First-principles data

[r2SCAN] AlMg2La [F-43m]: closest La–Al contact distance = 3.16 angstrom, closest La–Mg contact distance = 3.16 angstrom, distance between nearest magnesium atoms = 3.16 angstrom
[r2SCAN] SrMgAu4Zn2 [R-3m]: mean net atomic charge of Sr from Bader analysis = 1.44 e, mean net atomic charge of Mg from Bader analysis = 1.63 e, mean net atomic charge of Au from Bader analysis = -1.00 e, mean net atomic charge of Zn from Bader analysis = 0.46 e
[r2SCAN] hexagonal Ga2S3 [P61], Sb substituting for S (site 1 of 3), 1 in 18: ΔE_sub = 2.4 eV
[r2SCAN] Ba2Pt3AgSi4 [P-4m2]: Si 3p orbital occupancy per atom = 3.1, centroid of the occupied Si 3p PDOS (E_F = 0) = -3.18 eV